When the (100) surface of RhPt2Zn (I4/mmm) (3.8 Å film) is calculated with WC (remark: doubtful: it includes the strain energy of another functional's geometry), the surface energy is 2.28 J/m². We ran r2SCAN on Pd4Ba3As4 (C2/m) and found that its modulus of rigidity (G) is 28.6 GPa, its Young modulus is 75.6 GPa, its Poisson's ratio σ is 0.32, its mass density is 7.26 g/cm³, its bulk modulus of elasticity is 70.3 GPa and its elastic anisotropy (universal index) is 0.30.